DFT results

We ran r²SCAN on tetragonal TiZrBi intermetallic [No. 139] and found that its volume of the unit cell (12 atoms) is 268.1 Å³ and its volume per atom is 22.34 Å³.
We ran r²SCAN on orthorhombic Li3Ho4F15 (lithium holmium fluoride) [No. 51] and found that its unit cell volume (44 atoms) is 571.1 Å³.
We ran PBE on cubic La2MnFeO6 (lanthanum manganese iron oxide) [No. 225] (remark: doubtful) and found that its unit cell volume (40 atoms) is 470.9 Å³.
When CsTlRuF6 [F-43m] is calculated with SevenNet-l3i5 (machine-learned potential), the volume of the unit cell (36 atoms) is 724.0 Å³.
When Ba8CoNb7O28 [Cm] is calculated with r²SCAN, the cell volume V (88 atoms) is 1768 Å³.
We ran LDA on orthorhombic zirconium nitride bromide [No. 59] and found that its unit cell volume is 122.1 Å³ and its number of atoms in the cell is 6.
When 2H-LiNbSe2 [P63/mmc] is calculated with r²SCAN, the unit cell volume is 145.8 Å³ and the number of atoms in the cell is 8.
When CsCl-type rubidium chloride is calculated with r²SCAN, the cell volume V is 60.76 Å³, the number of atoms in the cell is 2 and the volume per atom is 30.38 Å³.